Simulation summary

Nb₄AlC₃ (P6₃/mmc)
functional: revTPSS
cell volume V (16 atoms): 205.6 Å³
volume per atom: 12.85 Å³

CsLiMnS₂ (I4̄m2)
functional: HSE06
unit-cell volume: 245.1 Å³
number of formula units Z: 2

NiCu₂Zn (P4/mmm)
functional: LDA
unit cell volume: 44.16 Å³
number of formula units Z: 1
volume per atom: 11.04 Å³

VIn₄ (Im3̄m)
functional: LDA
cell volume (10 atoms): 235.8 Å³